We ran WC on ScInGa₂N₄ in P3m1, no. 156 and found that its cell volume V is 106.4 Å³, its number of formula units Z is 1 and its volume per atom is 13.30 Å³.
We ran r²SCAN+U on Fe₃GaO₆ in P2₁/c, no. 14 and found that its conventional cell volume is 801.6 Å³ and its number of formula units Z is 8.